Simulation summary

Ca10(CO3)(PO4)6 (space group P1) was studied in r2SCAN+U, at the ground state's structure, where its Ce(III) 5d level depth below E$_{C}$ (est.) equals 1.60 eV.

Within r2SCAN+U, at the ground state's structure, 6H-Ta$_{2}$SrBa$_{3}$O$_{9}$ is found to have a Ce(III) 5d level depth below E$_{C}$ (est.) of 0.66 eV.

Within r2SCAN+U, at the ground state's structure, the strontium lanthanum gallium oxide Sr$_{2}$LaGaO$_{5}$ (space group Ima2) is found to have a Ce(III) 5d level depth below E$_{C}$ (est.) of 0.63 eV.

Within r2SCAN+U, at the ground state's structure, the lanthanum aluminum sulfide La$_{9}$Al$_{5}$S$_{21}$ (space group P6$_{3}$) is found to have a Ce(III) 5d level depth below E$_{C}$ (est.) of 0.19 eV.